Simulation summary

Calculations on BeSnP2 (I-42d, tetragonal) (temperature: 300) with Boltzmann equation in r2SCAN+rVV10 yield a mean lattice thermal conductivity in r2SCAN with dispersion forces at 300 K of 35.3 W/(m K), a lattice thermal conductivity in its worst direction at 300 K by the Boltzmann equation in r2SCAN of 32.59 W/(m K), a ratio of the best direction's lattice thermal conductivity to the worst's at 300 K by the Boltzmann equation in r2SCAN of 1.12, a mean width of the phonons, as a share of their frequency, at 300 K by the Boltzmann equation in r2SCAN of 0.29 % and a share of the lattice thermal conductivity that is tunnelling between modes at 300 K by the Boltzmann equation in r2SCAN of 0.39 %. Calculations on ZnAl2SnP4 (I-4, tetragonal) (temperature: 300) with Boltzmann equation in r2SCAN+rVV10 yield a mean lattice thermal conductivity in r2SCAN with dispersion forces at 300 K of 30.8 W/(m K), a lattice thermal conductivity in its worst direction at 300 K by the Boltzmann equation in r2SCAN of 30.80 W/(m K), a ratio of the best direction's lattice thermal conductivity to the worst's at 300 K by the Boltzmann equation in r2SCAN of 1.00, a mean width of the phonons, as a share of their frequency, at 300 K by the Boltzmann equation in r2SCAN of 0.61 % and a share of the lattice thermal conductivity that is tunnelling between modes at 300 K by the Boltzmann equation in r2SCAN of 0.24 %. Calculations on Cd4PTe2I (Pmn21) (temperature: 300) with Boltzmann equation in r2SCAN+rVV10 yield a mean lattice thermal conductivity in r2SCAN with dispersion forces at 300 K of 1.05 W/(m K), a lattice thermal conductivity in its worst direction at 300 K by the Boltzmann equation in r2SCAN of 0.93 W/(m K), a ratio of the best direction's lattice thermal conductivity to the worst's at 300 K by the Boltzmann equation in r2SCAN of 1.23, a mean width of the phonons, as a share of their frequency, at 300 K by the Boltzmann equation in r2SCAN of 4.40 % and a share of the lattice thermal conductivity that is tunnelling between modes at 300 K by the Boltzmann equation in r2SCAN of 9.00 %.